Calculated properties

Compound, Symmetry, Method, Remark, Result
SnZnMg, No. 186, DFT (r2SCAN), -, unit cell volume (6 atoms) 126.6 Å³; volume per atom 21.10 Å³
ordered Cd0.5Hg0.5Se, No. 122, DFT (LDA), -, unit-cell volume 438.9 Å³; number of atoms in the cell 16; volume per atom 27.43 Å³
cubic antiperovskite Ca3GeO, Pm-3m, hybrid DFT (HSE06), -, unit cell volume (5 atoms) 104.9 Å³
AlCu2F5, No. 71, DFT-PBEsol, -, unit cell volume 173.8 Å³; number of atoms in the cell 16; volume per atom 10.86 Å³
BiYO3, No. 161, CAM-B3LYP, -, "volume of the unit cell (hexagonal axes, Z = 6) 502.6 Å³"
WNbP2Br2, P-6m2, rev-vdW-DF2, -, cell volume (6 atoms) 116.0 Å³
CaNi3Pt2, P6/mmm, DFT (r2SCAN), -, unit cell volume 92.58 Å³; number of formula units Z 1; volume per atom 15.43 Å³
NaAsSe3, No. 12, DFT-PBEsol, -, unit cell volume 523.4 Å³; number of atoms in the cell 20
Ga3InSb4, No. 160, PET-OMat-S (machine-learned potential), -, cell volume (hexagonal axes) 759.9 Å³; number of formula units Z 3
Zn5Se2Te3, I-4m2, Stillinger-Weber (force field), -, cell volume 523.1 Å³; number of atoms in the cell 20
Cd3Se2Te, No. 44, Stillinger-Weber (force field), -, cell volume (12 atoms) 355.9 Å³
VSbO4, No. 31, DFT-PBEsol, -, volume of the unit cell 201.0 Å³; number of atoms in the cell 12; volume per atom 16.75 Å³
TaPbSe2, P-6m2, DFT (LDA), -, volume of the conventional unit cell (4 atoms) 92.13 Å³
Nb4HfN5, No. 87, r2SCAN+SOC, -, unit cell volume (20 atoms) 219.8 Å³; volume per atom 10.99 Å³
ScSbS2, No. 15, DFT-PBEsol, -, cell volume 367.4 Å³; number of atoms in the cell 16
AlSb, No. 136, SCAN+rVV10, -, unit cell volume 245.8 Å³; number of formula units Z 4
MgCaO2, Pmmn, DFT (r2SCAN), -, unit cell volume 93.22 Å³; number of atoms in the cell 8; volume per atom 11.65 Å³
Zn2Hg2Pt3, No. 12, DFT (LDA), -, unit cell volume (28 atoms) 464.5 Å³; volume per atom 16.59 Å³
VTaTiO6, No. 102, DFT-PBE, -, unit cell volume 198.2 Å³; number of formula units Z 2; volume per atom 11.01 Å³
Ru4VTiGe2, No. 166, DFT (r2SCAN), -, unit-cell volume (hexagonal axes) 326.2 Å³; number of formula units Z 3
TaC, No. 189, DFT-PBEsol, -, volume of the conventional unit cell (Z = 3) 71.32 Å³; volume per atom 11.89 Å³
ordered HfS1.5Se0.5, No. 164, HSE06+D3(BJ), -, unit cell volume (12 atoms) 262.9 Å³
BaTlOBr, No. 12, rev-vdW-DF2, -, unit cell volume 500.3 Å³; number of atoms in the cell 16; volume per atom 31.27 Å³
AlGa2InP2As2, No. 8, SevenNet-0 (machine-learned potential), -, cell volume V 374.8 Å³; number of atoms in the cell 16
YV6Ge6, P6/mmm, DFT (r2SCAN), -, cell volume V (13 atoms) 199.3 Å³
BiI3-type FeCl3, -, rVV10, -, unit cell volume (hexagonal axes) 548.5 Å³; number of formula units Z 6
Au3FeF6, No. 162, r2SCAN+U, -, volume of the unit cell (10 atoms) 158.0 Å³; volume per atom 15.80 Å³
Mg3Zn3S2Te4, Cm, r2SCAN+D3(BJ)+SOC, -, conventional cell volume 647.0 Å³; number of atoms in the cell 24
stillwellite-type SrBPO5, No. 154, MACE-MPA-0 (machine-learned potential), -, volume of the unit cell (Z = 3) 288.0 Å³; volume per atom 12.00 Å³
Mg8Pd2Ag4SnSi, C2/m, DFT-PBEsol, -, unit-cell volume 565.7 Å³; number of formula units Z 2; volume per atom 17.68 Å³
Al2Mg2Se5, No. 164, r2SCAN+D3(BJ), -, unit cell volume 206.3 Å³; number of formula units Z 1
BrF5, No. 36, rVV10, doubtful: it relaxed to a cell whose proportions differ from the given one's by over 8%, unit cell volume 358.6 Å³; number of atoms in the cell 24